triclinic Ni2As2O7 [P1] | r²SCAN+U | spontaneous polarisation: 6.7 μC cm⁻² | upper bound on the polarization switching barrier: 13.6 meV per atom | upper limit on the depth of the polar energy well: 8.4 meV per atom | intrinsic coercive field Ec (upper bound): 87.0 MV/cm | excess energy of the non-polar reference phase over the polar crystal: 8.8 meV per atom
orthorhombic Sc2Mg3Al2 intermetallic [Cmmm] | r2SCAN (remark: elastically unstable) | stiffness matrix element C44: -10.7 GPa | stiffness matrix element C55: 62.5 GPa | stiffness matrix element C66: 47.2 GPa
tetragonal BaMgIn3 intermetallic [I4mm] | r2SCAN | barium 5d density of states at the Fermi energy per eV per barium atom: 0.41 | indium 5s density of states at the Fermi energy per eV per indium atom: 0.052 | indium 5p density of states at the Fermi energy per eV per indium atom: 0.39
HfCoAs [Pnma] | r2SCAN | solar absorptivity of the opaque material: 47 % | fraction of daylight transmitted by a 10-nm-thick film: 23 % | hyperbolic bandwidth: 0.00 eV | interband ε2 averaged over 800–2500 nm: 32
RbCaZnF6 [Imma] | HSE06 | computed E_gap: 1.81 eV
trigonal CsMo3I3Cl4 [P-31c] | r²SCAN+U+rVV10 | G: 5.9 GPa | Young modulus: 15.2 GPa | Poisson's ratio: 0.29 | calculated density: 4.29 g/cm^3 | modulus of hydrostatic compression: 12.2 GPa | universal elastic anisotropy index: 1.0
orthorhombic iron boride (FeB) [Cmcm], +6.75% shear strain between [100] and [001] | HSE12s | computed E_gap: 0.00 eV; vs measured: unstrained FeB (Pnma): band gap 0 eV (a metal, no gap)
monoclinic aluminum vanadium tungsten oxide (AlVW2O8) [P2/c] | r²SCAN+U | r.m.s. amplitude of vibration of aluminum parallel to the a axis at 298 K: 0.058 angstrom | u_rms(Al) along b at 298 K: 0.064 angstrom | 298 K rms displacement ⟨u_c²⟩^(1/2) of aluminum atoms: 0.062 angstrom | r.m.s. amplitude of vibration of vanadium parallel to the a axis at 298 K: 0.054 angstrom | u_rms(V) along b at 298 K: 0.056 angstrom | 298 K rms displacement ⟨u_c²⟩^(1/2) of vanadium atoms: 0.057 angstrom